DFT results

Formula, Symmetry, Method, Result
Al3B2As5, "R3m, rhombohedral", DFT-r2SCAN, unit cell volume (hexagonal axes) 577.8 Å³; number of formula units Z 3
ZrSiGe2, "P-4m2, tetragonal", DFT-PBEsol, unit cell volume 97.54 Å³; number of formula units Z 1
Zr4N5, "I4/m, tetragonal", PET-OMAD-S (machine-learned potential), unit cell volume 230.4 Å³; number of formula units Z 2
IrSiTe, "P21/c, monoclinic", HSEsol, unit cell volume (12 atoms) 224.6 Å³; volume per atom 18.72 Å³
Zr3Co8Ir, "R3m, rhombohedral", DFT-r2SCAN, unit cell volume (hexagonal axes) 484.9 Å³; number of atoms in the cell 36
Ni3AgCu2Au2, "R3m, rhombohedral", DFT-r2SCAN, unit cell volume (hexagonal axes) 319.4 Å³; number of atoms in the cell 24; volume per atom 13.31 Å³
Mn2Pt3(CN)6, "P-31m, trigonal", DFT-r2SCAN, unit cell volume 242.4 Å³; number of formula units Z 1
Ni5GeSn, P4/mmm, PET-OMat-S (machine-learned potential), unit cell volume 93.38 Å³; number of formula units Z 1
ZnScVO4, C2/m, r²SCAN+U, unit cell volume 314.4 Å³; number of formula units Z 4
CH3Cl, "P21/c, monoclinic", rVV10, unit cell volume 242.0 Å³; number of formula units Z 4; volume per atom 12.10 Å³
SnGeSi2O8, "P1, triclinic", DFT-PBEsol, unit cell volume 185.4 Å³; number of formula units Z 1
Rh2F13, "P-1, triclinic", DFT-r2SCAN, unit cell volume 214.5 Å³; number of formula units Z 1